## orthorhombic Al₅Mo₇N₁₄ (space group C222₁), (110) surface
r2SCAN meta-GGA results
surface energy γ: 2.7 J m⁻²

## tetragonal Co₇Ni₈Ga (space group P4/mmm), (211) surface
r2SCAN meta-GGA results
surface energy γ: 2.4 J m⁻²

## rhombohedral Pr₂Zn₄AsSe₃S₂ (space group R3m), (112̄3) surface
DFT (PBEsol) results
surface energy γ: 0.7 J m⁻²

## hexagonal Zr₂Te (space group P6₃/mmc), (101̄3) surface
r2SCAN meta-GGA results
surface energy γ: 1.3 J m⁻²

## monoclinic Li₃CuGa₂Al₂Ge₈N₁₆ (space group Pm), (010) surface
r2SCAN meta-GGA results
surface energy γ: 2.4 J m⁻²

## tetragonal NiAg₂Al₄ (space group I4mm), (100) surface, 5.7 Å thick film
HSEsol results
remark: doubtful: it includes the strain energy of another functional's geometry
surface energy γ: 1.1 J m⁻²

## tetragonal SrIr₄B₄ (space group P4₂/n), (100) surface
r2SCAN meta-GGA results
surface energy γ: 1.5 J m⁻²

## hcp Co (space group P63/mmc), (0001) surface, no spin
r2SCAN meta-GGA results
surface energy γ: 2.7 J m⁻²
experiment: Co (β (HCP), P63/mmc): mean surface energy = 2.1 J/m²

## CuC5N2H5I (space group P-1), (121) surface, ending in H over I
r2SCAN+rVV10 results
surface energy γ: 0.2 J m⁻²

## Mg3Pd3Zn2 (space group Immm), (011) surface
r2SCAN meta-GGA results
surface energy γ: 1.3 J m⁻²

## hexagonal Ca₂MnAl₃ (space group P6₃/mmc), (213̄0) surface
r2SCAN meta-GGA results
surface energy γ: 1.0 J m⁻²

## monoclinic SrW₂O₆ (space group C2/m), (111) surface, 2 O termination above W
r2SCAN+U results
surface energy γ: 0.6 J m⁻²

## CaPt3 (space group Pm-3m), (111) surface
r2SCAN meta-GGA results
surface energy γ: 1.2 J m⁻²

## cubic MnFe₇ (space group Fm3̄m), (110) surface
r2SCAN meta-GGA results
surface energy γ: 2.2 J m⁻²

## orthorhombic AgInBi (space group Immm), (100) surface, 8.3 Å thick film
MS1 results
remark: doubtful: it includes the strain energy of another functional's geometry
surface energy γ: 0.6 J m⁻²

## Zr5CoSb3 (space group P63/mcm), (0001) surface, ending in half a plane of Zr2Co over Zr3Sb3
r2SCAN meta-GGA results
surface energy γ: 1.3 J m⁻²